Task: estimate the r2SCAN result for a random alloy of Ba0.65Sr0.35MoO4 (space group I41/a).
Answer: heat of formation -2.76 eV atom⁻¹

Q: What does HSE06 give for Be₂MgO₃ (space group Pnma)?
A: The heat of formation is -2.78 eV atom⁻¹.

Task: estimate the r2SCAN result for La4Si2O8NF (space group P21).
Answer: rigidity modulus 43 GPa and Young's modulus 111 GPa

Task: estimate the r2SCAN result for Fe₁₅Si (space group Pm-3m).
Answer: saturation magnetization 2.42 T and spin polarisation P(EF) -38 %